Computed values

MgRhF6 [C2/m, #12] by r2SCAN+rVV10 → electron effective mass m* (in-plane) 21 m₀, electron DOS effective mass 17 m₀, effective density of states at the conduction band edge at 300 K 1.7e+21 per cm³, ΔE to next CB (same spin) 2.28 eV, energy separation to the opposite-spin conduction band minimum 2.08 eV, hole mass 19 m₀
NiAl2O4 (nickel aluminate) [Imma, #74] by r2SCAN+U → E above hull 20 meV per atom, density 4.51 g/cm3 [measured: NiAl2O4 (cubic, Fd-3m): density 4.45 g/cm³ (theoretical density)]